Computed values

triclinic C₁₄H₁₁NO₂ in P1̄, No. 2 by r²SCAN+rVV10 shifted to the HSE06 gap => n(589 nm) at 34° from the b axis 1.77, refractive index for 589 nm light polarised at an angle of 33° to the a-axis 1.85, refractive index (589 nm, 45° from c) 1.90
orthorhombic Pd₂Cu₅Si in Pbam, No. 55 by r2SCAN meta-GGA => Pd 4d orbital occupancy per atom 9.4, occupied Pd 4d band center relative to the Fermi level -4.01 eV, Cu 3d orbital occupancy per atom 9.8, occupied Cu 3d band center relative to the Fermi level -2.95 eV, Si 3p orbital occupancy per atom 3.0, occupied Si 3p band center relative to the Fermi level -4.84 eV
monoclinic Zn₃Hg₃Se₂S₄ in Cm, No. 8 by HSE06 hybrid DFT => calculated density 6.276 g cm⁻³, mean nearest-neighbour distance 2.426 angstrom, unit-cell parameter a 15.09 angstrom, cell length b 4.059 angstrom, lattice parameter c 9.714 angstrom, conventional unit cell angle β 105.4 °
monoclinic ordered Cd₀.₅Zn₀.₅Se in Cm, No. 8, CB electrons by HSE06 with spin–orbit coupling => (PF/τ)_max (300 K) 1.4 ×10¹⁰ W/(m K² s), (PF/τ)_max (600 K) 3.8 ×10¹⁰ W/(m K² s), (PF/τ)_max (900 K) 6.9 ×10¹⁰ W/(m K² s)
Ti6IrGe2 in P-62m by r2SCAN meta-GGA => net magnetic moment μ 0.00 μB/atom
trigonal V₂W₇ in P3̄m1, No. 164 by r2SCAN meta-GGA => V 3d orbital occupancy per atom 3.9, occupied V 3d band center relative to the Fermi level -1.85 eV, W 5d orbital occupancy per atom 5.0, occupied W 5d band center relative to the Fermi level -2.78 eV
orthorhombic LaInO₃ by r2SCAN meta-GGA => ΔH_f -2.80 eV per atom
wurtzite ZnO in P6₃mc, No. 186, Sn_Zn by HSE06 hybrid DFT => (2+/+) thermodynamic transition level above the valence band edge 2.31 eV, (2+/+) thermodynamic transition level below the conduction band edge 0.22 eV